Calculated properties

| compound | space group | case | functional | remark | result | expt. |
|---|---|---|---|---|---|---|
| Ti9Zn2Al | P4/mmm, no. 123 | - | r²SCAN | - | reflectance at a wavelength of 450 nm 51 %; reflectance at a wavelength of 550 nm 53 %; reflectance at a wavelength of 633 nm 58 %; reflectance at a wavelength of 650 nm 58 % | - |
| Cd2HgMg2S5 | R3m, no. 160 | - | MACE-MPA-0 (machine-learned potential) | - | lowest zone-centre optic mode frequency (negative when imaginary) 24.99 cm^-1 | - |
| AuBiF4 | I41/amd, no. 141 | - | PBEsol | - | static εr 28 | - |
| Sr3AgIn | Cmcm, no. 63 | - | r²SCAN | - | imaginary dielectric function ε2 (interband only) at 3 eV 5.1; imaginary dielectric function ε2 (interband only) at 5 eV 3.6 | - |
| ScZrTaO6 | P42nm, no. 102 | - | HSE06 | - | optical permittivity ε_opt 4.40; index of refraction 2.10; birefringence 0.111; below-gap reflectance 0.126; optical polarizability 13.9 Å³ per formula unit | - |
| Mg2TiO3 | P-3m1, no. 164 | - | r²SCAN | - | chroma C* 18; L* 69; a* value -11; yellowness (b*) 14; solar absorptance of a flat surface 63 %; daylight transmittance at a film thickness of 200 nm 0.00 % | - |
| Sc5FeZn4 | P4/mmm, no. 123 | - | r²SCAN | - | cell volume per atom 18 Å^3/atom | - |
| PuAuBi2 | P4/nmm, no. 129 | - | r²SCAN+rVV10 | - | magnitude of the Pu spin magnetic moment with spin-orbit coupling 4.96 μB | - |
| Cs5AgF6 | C2/m, no. 12 | - | HSE06 | - | calculated E_gap 5.0 eV | - |
| Cr2GeO5 | I41/amd, no. 141 | - | r²SCAN+U | - | cell volume per atom 12 Å^3/atom | - |
| YIn3S6 | P21/m, no. 11 | - | r²SCAN | - | ΔE_hull 34 meV per atom; cohesion energy 4.05 eV per atom; mass density 4.78 g/cc | YIn3S6 (orthorhombic, Pbam): density 4.38 g/cm³ (directly measured density) |
| C40 tantalum disilicide | - | dilute-limit P incorporation | r²SCAN | it replaces Si; with a chemical potential of -0.22 eV for the replaced atom | enthalpy of dissolution of the solute from its elemental form -0.19 eV | - |